First-principles data

orthorhombic KCdF3 in Pnma by r²SCAN → cell volume (20 atoms) 323.4 Å³
BaNiF4 in Cmc21 by r2SCAN+U → conventional cell volume 350.2 Å³, number of formula units Z 4, volume per atom 14.59 Å³
Ag2CdPbS3Te in Cm by r²SCAN → volume of the unit cell 437.8 Å³, number of atoms in the cell 16
CaSn4Te5 in I4/mmm by rev-vdW-DF2 → unit-cell volume (Z = 2) 647.6 Å³, volume per atom 32.38 Å³
MoC in P63/mmc by GGA-PBE → unit-cell volume (4 atoms) 41.89 Å³
NbMoO4 in I41md by r²SCAN → unit cell volume 274.1 Å³, number of formula units Z 4, volume per atom 11.42 Å³
Ti3W5O16 in P1 by SevenNet-0 (machine-learned potential) (remark: doubtful: it relaxed to a cell whose proportions differ from the given one's by over 8%) → volume of the unit cell (24 atoms) 265.0 Å³
B4AsPSb2 in P-42m by GGA-PBEsol → unit cell volume 120.4 Å³, number of atoms in the cell 8, volume per atom 15.05 Å³
NiZn8 in I4/mmm by r2SCAN+rVV10 → unit cell volume 236.6 Å³, number of formula units Z 2
Zn3Rh2TiO8 in C2/m by r²SCAN → unit-cell volume (28 atoms) 303.5 Å³, volume per atom 10.84 Å³
MoAl12 in Im-3 by GGA-PBEsol → cell volume 427.7 Å³, number of atoms in the cell 26
Pt2Cu5Ag in I4/mmm by HSE → unit cell volume (16 atoms) 216.3 Å³
TiMo3Ru4 in Cmmm by PET-OMat-S (machine-learned potential) → volume of the conventional unit cell 236.4 Å³, number of atoms in the cell 16
Mo2Ir3Au3 in Pmmn by GGA-PBEsol → cell volume (16 atoms) 246.3 Å³
Tl3Cu2CdF9 in C2 by r2SCAN+U → unit-cell volume (30 atoms) 450.9 Å³
BaPbHf2O6 in Cm by DFT-LDA → volume of the unit cell 303.2 Å³, number of atoms in the cell 20